Computed values

CuGePS [R3m] | DFT-r2SCAN | lattice vibrational entropy at 50 K: 10.0 J/(mol K) | lattice vibrational entropy at 100 K: 33.6 J/(mol K) | lattice vibrational entropy at 200 K: 77.6 J/(mol K) | lattice vibrational entropy at 298 K: 110.8 J/(mol K) | lattice vibrational entropy at 600 K: 176.4 J/(mol K) | lattice vibrational entropy at 1000 K: 226.4 J/(mol K)